triclinic C₆H₁₂CaO₁₄P₂ (space group P1̄), conduction electrons / HSE06+SOC / Seebeck coefficient at 300 K (doping 1e+18 per cm³): -652 μV/K / Seebeck coefficient at 300 K (doping 1e+19 per cm³): -453 μV/K / Seebeck coefficient at 300 K (doping 1e+20 per cm³): -255 μV/K / Seebeck coefficient at 300 K (doping 1e+21 per cm³): -69 μV/K
Cs₃HSe₂O₈ phase III, positive charge carriers (holes) / r²SCAN+SOC (remark: The holes are so heavy that they may hop rather than move in bands, which the calculation assumes) / Seebeck coefficient at 300 K (doping 1e+18 per cm³): 783 μV/K / Seebeck coefficient at 300 K (doping 1e+19 per cm³): 584 μV/K / Seebeck coefficient at 300 K (doping 1e+20 per cm³): 386 μV/K / Seebeck coefficient at 300 K (doping 1e+21 per cm³): 190 μV/K
cubic ZrRu₃C (space group Pm3̄m), positive charge carriers (holes) / r²SCAN+SOC (remark: The undoped crystal's own electrons and holes change the coefficient by 10 μV/K or more up to 10²¹ per cm³ at 300 K, up to 10²¹ at 600 K and up to 10²¹ at 900 K, and the second set's often at heavier doping and lower temperature too. Those values hang on the overlap, and on giving electrons and holes the same relaxation time. r2SCAN can close a real gap. HSE06 gives these bands no gap) / Seebeck coefficient at 300 K (doping 1e+18 per cm³): 0 μV/K / Seebeck coefficient at 300 K (doping 1e+19 per cm³): 0 μV/K / Seebeck coefficient at 300 K (doping 1e+20 per cm³): 0 μV/K / Seebeck coefficient at 300 K (doping 1e+21 per cm³): 0 μV/K
triclinic CeHf₃O₈ (space group P1̄), positive charge carriers (holes) / r²SCAN+SOC / Seebeck coefficient at 300 K (doping 1e+18 per cm³): 719 μV/K / Seebeck coefficient at 300 K (doping 1e+19 per cm³): 521 μV/K / Seebeck coefficient at 300 K (doping 1e+20 per cm³): 324 μV/K / Seebeck coefficient at 300 K (doping 1e+21 per cm³): 135 μV/K
rhombohedral Cu₂MgSe₂ (space group R3̄m), conduction electrons / HSE06+SOC / Seebeck coefficient at 300 K (doping 1e+18 per cm³): -221 μV/K / Seebeck coefficient at 300 K (doping 1e+19 per cm³): -75 μV/K
monoclinic K₂SiO₂(NH₂)₂ (space group P2₁/c), positive charge carriers (holes) / HSE06+SOC (remark: The holes are so heavy that they may hop rather than move in bands, which the calculation assumes) / Seebeck coefficient at 300 K (doping 1e+18 per cm³): 793 μV/K / Seebeck coefficient at 300 K (doping 1e+19 per cm³): 595 μV/K / Seebeck coefficient at 300 K (doping 1e+20 per cm³): 396 μV/K / Seebeck coefficient at 300 K (doping 1e+21 per cm³): 197 μV/K
monoclinic Se₂S (space group P2₁), conduction electrons / HSE06+SOC / Seebeck coefficient at 300 K (doping 1e+18 per cm³): -527 μV/K / Seebeck coefficient at 300 K (doping 1e+19 per cm³): -340 μV/K / Seebeck coefficient at 300 K (doping 1e+20 per cm³): -197 μV/K / Seebeck coefficient at 300 K (doping 1e+21 per cm³): -82 μV/K
collinsite (Ca₂Mg(PO₄)₂·2H₂O), positive charge carriers (holes) / r²SCAN+SOC / Seebeck coefficient at 300 K (doping 1e+18 per cm³): 656 μV/K / Seebeck coefficient at 300 K (doping 1e+19 per cm³): 458 μV/K / Seebeck coefficient at 300 K (doping 1e+20 per cm³): 265 μV/K / Seebeck coefficient at 300 K (doping 1e+21 per cm³): 100 μV/K
orthorhombic Sr₂SnSe₃ (space group Immm), positive charge carriers (holes) / r²SCAN+SOC / Seebeck coefficient at 300 K (doping 1e+18 per cm³): 621 μV/K / Seebeck coefficient at 300 K (doping 1e+19 per cm³): 423 μV/K / Seebeck coefficient at 300 K (doping 1e+20 per cm³): 228 μV/K / Seebeck coefficient at 300 K (doping 1e+21 per cm³): 51 μV/K
hexagonal Ba(ClO₄)₂·3H₂O (space group P6₃/m), positive charge carriers (holes) / r²SCAN+SOC (remark: The holes are so heavy that they may hop rather than move in bands, which the calculation assumes) / Seebeck coefficient at 300 K (doping 1e+18 per cm³): 781 μV/K / Seebeck coefficient at 300 K (doping 1e+19 per cm³): 583 μV/K / Seebeck coefficient at 300 K (doping 1e+20 per cm³): 384 μV/K / Seebeck coefficient at 300 K (doping 1e+21 per cm³): 187 μV/K
51R-SiC (space group R3m), electrons / r²SCAN+SOC / Seebeck coefficient at 300 K (doping 1e+18 per cm³): -460 μV/K / Seebeck coefficient at 300 K (doping 1e+19 per cm³): -262 μV/K / Seebeck coefficient at 300 K (doping 1e+20 per cm³): -76 μV/K / Seebeck coefficient at 300 K (doping 1e+21 per cm³): -40 μV/K
SrPtSi (space group P213), holes / HSE06+SOC / Seebeck coefficient at 300 K (doping 1e+18 per cm³): 6 μV/K / Seebeck coefficient at 300 K (doping 1e+19 per cm³): 6 μV/K / Seebeck coefficient at 300 K (doping 1e+20 per cm³): 6 μV/K / Seebeck coefficient at 300 K (doping 1e+21 per cm³): 7 μV/K
rhombohedral Bi (space group R3̄m), conduction electrons / r²SCAN+SOC (remark: The undoped crystal's own electrons and holes change the coefficient by 10 μV/K or more up to 10¹⁹ per cm³ at 300 K, up to 10¹⁹ at 600 K and up to 10²⁰ at 900 K, and the second set's often at heavier doping and lower temperature too. Those values hang on the overlap, and on giving electrons and holes the same relaxation time. r2SCAN can close a real gap. HSE06 gives these bands no gap) / Seebeck coefficient at 300 K (doping 1e+18 per cm³): -82 μV/K / Seebeck coefficient at 300 K (doping 1e+19 per cm³): -89 μV/K / Seebeck coefficient at 300 K (doping 1e+20 per cm³): -43 μV/K / Seebeck coefficient at 300 K (doping 1e+21 per cm³): -43 μV/K
tetragonal ordered Cs₀.₂₅Na₀.₇₅Li₃GeO₄ (space group I4/m), positive charge carriers (holes) / r²SCAN+SOC / Seebeck coefficient at 300 K (doping 1e+18 per cm³): 687 μV/K / Seebeck coefficient at 300 K (doping 1e+19 per cm³): 488 μV/K / Seebeck coefficient at 300 K (doping 1e+20 per cm³): 292 μV/K / Seebeck coefficient at 300 K (doping 1e+21 per cm³): 109 μV/K
cubic Sr₂CoNbO₆ (space group Fm3̄m), conduction electrons / r²SCAN+U+SOC / Seebeck coefficient at 300 K (doping 1e+18 per cm³): -660 μV/K / Seebeck coefficient at 300 K (doping 1e+19 per cm³): -462 μV/K / Seebeck coefficient at 300 K (doping 1e+20 per cm³): -264 μV/K / Seebeck coefficient at 300 K (doping 1e+21 per cm³): -77 μV/K
cubic Pt₃In₇ (space group Im3̄m), positive charge carriers (holes) / r²SCAN+SOC (remark: The undoped crystal's own electrons and holes change the coefficient by 10 μV/K or more up to 10²¹ per cm³ at 300 K, up to 10²¹ at 600 K and up to 10²¹ at 900 K, and the second set's often at heavier doping and lower temperature too. Those values, of which some even have their sign reversed, hang on the overlap, and on giving electrons and holes the same relaxation time. HSE06 gives these bands no gap) / Seebeck coefficient at 300 K (doping 1e+18 per cm³): 0 μV/K / Seebeck coefficient at 300 K (doping 1e+19 per cm³): 0 μV/K / Seebeck coefficient at 300 K (doping 1e+20 per cm³): 0 μV/K / Seebeck coefficient at 300 K (doping 1e+21 per cm³): -5 μV/K
tetragonal Al₂GeTe (space group I4̄2d), conduction electrons / r²SCAN+SOC / Seebeck coefficient at 300 K (doping 1e+18 per cm³): -480 μV/K / Seebeck coefficient at 300 K (doping 1e+19 per cm³): -286 μV/K / Seebeck coefficient at 300 K (doping 1e+20 per cm³): -118 μV/K / Seebeck coefficient at 300 K (doping 1e+21 per cm³): -34 μV/K
trigonal AgScTe₂ (space group P3̄m1), conduction electrons / HSE06+SOC / Seebeck coefficient at 300 K (doping 1e+18 per cm³): -548 μV/K / Seebeck coefficient at 300 K (doping 1e+19 per cm³): -351 μV/K / Seebeck coefficient at 300 K (doping 1e+20 per cm³): -170 μV/K / Seebeck coefficient at 300 K (doping 1e+21 per cm³): -56 μV/K
monoclinic Sr₄Bi₂O (space group P2₁/m), conduction electrons / r²SCAN+SOC (remark: The undoped crystal's own electrons and holes change the coefficient by 10 μV/K or more up to 10¹⁸ per cm³ at 600 K and up to 10¹⁹ at 900 K, and the second set's often at heavier doping and lower temperature too. Those values hang on the gap, and on giving electrons and holes the same relaxation time. r2SCAN usually makes a gap too narrow. HSE06 gives these bands a gap of 0.14 eV) / Seebeck coefficient at 300 K (doping 1e+18 per cm³): -186 μV/K / Seebeck coefficient at 300 K (doping 1e+19 per cm³): -74 μV/K / Seebeck coefficient at 300 K (doping 1e+20 per cm³): -32 μV/K
rhombohedral NH₄Be₂(BO₃)F₂ (space group R3), conduction electrons / r²SCAN+SOC / Seebeck coefficient at 300 K (doping 1e+18 per cm³): -422 μV/K / Seebeck coefficient at 300 K (doping 1e+19 per cm³): -230 μV/K / Seebeck coefficient at 300 K (doping 1e+20 per cm³): -78 μV/K
trigonal CaZrTeO₆ (space group P3̄1c), conduction electrons / HSE06+SOC / Seebeck coefficient at 300 K (doping 1e+18 per cm³): -526 μV/K / Seebeck coefficient at 300 K (doping 1e+19 per cm³): -332 μV/K / Seebeck coefficient at 300 K (doping 1e+20 per cm³): -167 μV/K / Seebeck coefficient at 300 K (doping 1e+21 per cm³): -42 μV/K
tetragonal LaAg₂BiO₂Se₂ (space group P4mm), positive charge carriers (holes) / r²SCAN+SOC (remark: The undoped crystal's own electrons and holes change the coefficient by 10 μV/K or more up to 10¹⁸ per cm³ at 600 K and up to 10²⁰ at 900 K, and the second set's often at heavier doping and lower temperature too. Those values, of which some even have their sign reversed, hang on the gap, and on giving electrons and holes the same relaxation time. r2SCAN usually makes a gap too narrow. HSE06 gives these bands a gap of 0.92 eV) / Seebeck coefficient at 300 K (doping 1e+18 per cm³): 651 μV/K / Seebeck coefficient at 300 K (doping 1e+19 per cm³): 454 μV/K / Seebeck coefficient at 300 K (doping 1e+20 per cm³): 263 μV/K / Seebeck coefficient at 300 K (doping 1e+21 per cm³): 98 μV/K
CdGeN2 (space group I-42d), electrons / r²SCAN+SOC / Seebeck coefficient at 300 K (doping 1e+18 per cm³): -249 μV/K / Seebeck coefficient at 300 K (doping 1e+19 per cm³): -91 μV/K / Seebeck coefficient at 300 K (doping 1e+20 per cm³): -25 μV/K
orthorhombic ZnInON (space group Pmc2₁), positive charge carriers (holes) / r²SCAN+SOC (remark: The undoped crystal's own electrons and holes change the coefficient by 10 μV/K or more up to 10¹⁸ per cm³ at 300 K, up to 10¹⁹ at 600 K and up to 10²⁰ at 900 K, and the second set's often at heavier doping and lower temperature too. Those values, of which some even have their sign reversed, hang on the gap, and on giving electrons and holes the same relaxation time. r2SCAN usually makes a gap too narrow. HSE06 gives these bands a gap of 1.10 eV) / Seebeck coefficient at 300 K (doping 1e+18 per cm³): 374 μV/K / Seebeck coefficient at 300 K (doping 1e+19 per cm³): 416 μV/K / Seebeck coefficient at 300 K (doping 1e+20 per cm³): 223 μV/K / Seebeck coefficient at 300 K (doping 1e+21 per cm³): 69 μV/K